First-principles data

Calculations on tetragonal AuRh$_{2}$Mg$_{3}$ (No. 123) with r2SCAN yield a R(450 nm) of 57 %, a R(550 nm) of 63 %, a R(633 nm) of 67 % and a R(650 nm) of 67 %.

Calculations on Rb6Si10O23 (Amm2) with r2SCAN yield an E$_{f}$ of -2.82 eV per atom.

With r2SCAN, we obtain for monoclinic Sn$_{2}$CaO$_{5}$ (No. 15) an average distance from the Sn site to its first coordination shell of 2.015 angstrom.

Calculations on MgInIO6 (P-31c) with r2SCAN yield a Bader partial charge averaged over Mg sites of 1.79 e, a Bader partial charge averaged over In sites of 2.01 e, a Bader partial charge averaged over I sites of 3.64 e and a Bader partial charge averaged over O sites of -1.24 e.